compound & symmetry & system & functional & remark & result \\
\hline
S-Se-Ge glass (36 at.% Se and 8 at.% Ge, balance S) & - & - & r2SCAN+rVV10 & a learned potential made the glass & mass density (ρ) 2.99 g/cm^3 \\
Na$_2$SnO$_3$ & C2/c, No. 15 & at T = 600 K & DFT (r2SCAN) & - & phonon frequency below which 50% of the heat is carried 76 cm⁻¹; phonon frequency below which 90% of the heat is carried 218 cm⁻¹ \\
TiBrCl & Pmn2$_1$, No. 31 & - & hybrid DFT (HSE06) & - & calculated electronic band gap 2.63 eV \\
ScPt$_2$Si$_2$ & P4/nmm, No. 129 & - & r2SCAN+SOC & - & N(E) within ~0.4 eV of E$_F$ 0.435 states/eV per atom \\
Sc$_4$Sb$_3$(100) slab & I$\bar{4}$3d, No. 220 & - & RPBE & - & E$_{ad}$ of H using RPBE -0.87 eV \\
EuPdPt & Imma, No. 74 & - & DFT (r2SCAN) & - & europium electric field gradient (V$_{zz}$) 1.02 ×10²¹ V/m²; (V$_{xx}$ − V$_{yy}$)/V$_{zz}$ at the Eu site 0.76; magnitude of the Eu quadrupole coupling constant 22.3 MHz; highest-frequency Eu NQR line 6.13 MHz; palladium electric field gradient (V$_{zz}$) -12.0 ×10²¹ V/m²; (V$_{xx}$ − V$_{yy}$)/V$_{zz}$ at the Pd site 0.07 \\
NiSi(010) film on Si(001) substrate, Ir on the Ni site at the interface & - & 1.69 × 10¹⁴ atoms per square centimeter & DFT (r2SCAN) & an idealized interface; this method failed its lab check & energy of the substitutional solute deep inside the Si region, relative to the primary interface site 2.30 eV; E$_{rel}$ (Ni site, NiSi atomic layer 2, main interface site = 0) 0.00 eV; energy relative to the main interface site (Ni site, third atomic layer of NiSi) 0.34 eV; site energy when replacing nickel in the interior of NiSi, with the main interface site taken as zero 0.45 eV \\
HfO2 & Pca21 & Ti on Hf's site next to interstitial O & PBE0 & the host may rearrange around O_i(+2) & association energy for Ti$_{Hf}$ (q = 0) + O$_{i}$ (q = +2) → (Ti$_{Hf}$-O$_{i}$) (q = +2) (energy cost of separating the pair) 0.58 eV \\